First-principles data

HfGeO4 (No. 115) / MACE-MPA-0 (machine-learned potential) / unit cell volume (Z = 1): 64.71 Å³
ε-Fe / EAM (force field) / unit cell volume (2 atoms): 24.65 Å³ / volume per atom: 12.33 Å³
Ba3LaY3O9 (No. 146) / GGA-PBEsol / unit cell volume (hexagonal axes): 833.0 Å³ / number of atoms in the cell: 48
AgCuSiS3 (Cc) / HSE06 hybrid DFT / unit cell volume (24 atoms): 469.4 Å³
HfHgTe2 (No. 166) / GGA-PBEsol / unit cell volume (hexagonal axes): 403.1 Å³ / number of atoms in the cell: 12
Cu2In2Te3S (No. 5) / GGA-PBEsol / unit cell volume: 434.2 Å³ / number of formula units Z: 2
LiHg2AlSe4 (I-4) / r2SCAN+rVV10 / unit cell volume (16 atoms): 408.2 Å³
delta-GaSe (P63mc) / r2SCAN+D3(BJ) / unit cell volume (Z = 8): 391.7 Å³ / volume per atom: 24.48 Å³
Pt2NiGe (No. 69) / r2SCAN meta-GGA / unit cell volume (Z = 8): 443.8 Å³ / volume per atom: 13.87 Å³
AuAl (Fd-3m) / GGA-PBEsol / unit cell volume (Z = 8): 268.8 Å³ / volume per atom: 16.80 Å³
ScMn2Ga5 (No. 139) / r2SCAN+rVV10 / unit cell volume: 245.1 Å³ / number of formula units Z: 2
ScCu2InO4 (No. 164) / MACE-MPA-0 (machine-learned potential) / unit cell volume (Z = 1): 109.8 Å³ / volume per atom: 13.73 Å³
MgZn2As2 (P-3m1) / HSEsol / unit cell volume: 93.50 Å³ / number of atoms in the cell: 5 / volume per atom: 18.70 Å³
Zn2Sn2GeO8 (No. 5) / rigid-ion Morse (force field) / unit cell volume: 303.2 Å³ / number of formula units Z: 2
Sc6CrIr5 (No. 71) / PET-OMat-S (machine-learned potential) / unit cell volume: 408.4 Å³ / number of atoms in the cell: 24
GePtO4 (No. 65) / SevenNet-0 (machine-learned potential) / unit cell volume: 127.8 Å³ / number of formula units Z: 2